Computed values

| Compound | Space group | System | Functional | Result |
|---|---|---|---|---|
| ordered SnTe0.5S0.5 | Pmn2_1 | temperature: 300 | Boltzmann equation in r2SCAN+rVV10 | BTE-calculated mean phonon thermal conductivity κph at 300 K using the r²SCAN functional 1.20 W/m·K; minimum principal component of κph(300 K) from the BTE at the r²SCAN level 0.42 W/m·K; κL anisotropy (max/min) at 300 K from the r²SCAN phonon BTE 5.16; r2SCAN BTE mode-averaged phonon linewidth normalized by frequency at 300 K 2.51 %; coherence fraction κC/(κP + κC) at 300 K from r2SCAN BTE calculations 5.22 % |
| rock-salt MgS | Fm-3m | temperature: 300, grain: 20 | Boltzmann equation in r2SCAN+rVV10 | BTE-calculated mean phonon thermal conductivity κph at 300 K using the r²SCAN functional 19.00 W/m·K; minimum principal component of κph(300 K) from the BTE at the r²SCAN level 19.00 W/m·K; κL anisotropy (max/min) at 300 K from the r²SCAN phonon BTE 1.00; r2SCAN BTE mode-averaged phonon linewidth normalized by frequency at 300 K 1.21 %; coherence fraction κC/(κP + κC) at 300 K from r2SCAN BTE calculations 0.98 %; average κ_lat (r2SCAN+vdW, 300 K, grain size 20 nm) 8.4 W/m·K |